Calculated properties

compound	symmetry	method	result
AgKCsSb	Pnma, No. 62	r2SCAN+rVV10	unit cell volume (Z = 4) 588.2 Å³
CO2	P6222	SevenNet-l3i5 (machine-learned potential)	unit cell volume (Z = 3) 75.36 Å³